First-principles data

Formula & Space group & Functional & Remark & Pugh's ductility index (B/G) & Longitudinal speed of sound [km s⁻¹] & Transverse wave speed cT [km s⁻¹] & Mean acoustic wave velocity [km s⁻¹] & Debye characteristic temperature [K] & Theoretical minimum κL [W/(m·K)] \\
\hline
Y2Pt3AlSi4 & P-4m2 & DFT-r2SCAN & metallic, and in good metals electrons carry most of the heat & 2.92 & 5.03 & 2.44 & 2.74 & 316 & 0.83 \\
Ti5In & #65 & DFT-r2SCAN & metallic, and in good metals electrons carry most of the heat & 2.12 & 5.69 & 3.06 & 3.42 & 388 & 0.96 \\
MnGa2Se4 & #121 & DFT-r2SCAN & - & 1.97 & 3.79 & 2.08 & 2.32 & 237 & 0.52 \\
Y5Hf3N8 & #166 & DFT-r2SCAN & metallic, and in good metals electrons carry most of the heat & 1.36 & 6.97 & 4.24 & 4.69 & 589 & 1.5 \\
CsHSO4 & P21/c & DFT-r2SCAN & - & 2.59 & 2.92 & 1.48 & 1.65 & 193 & 0.50 \\
La2IrZn7 & #115 & DFT-r2SCAN & metallic, and in good metals electrons carry most of the heat & 4.21 & 3.67 & 1.56 & 1.76 & 196 & 0.53 \\
double perovskite Sm2MgIrO6 & - & DFT-r2SCAN & - & 2.54 & 5.65 & 2.87 & 3.22 & 420 & 1.2 \\
CrNi15Al4 & P4/mmm & DFT-r2SCAN & metallic, and in good metals electrons carry most of the heat & 1.95 & 6.55 & 3.61 & 4.03 & 540 & 1.6 \\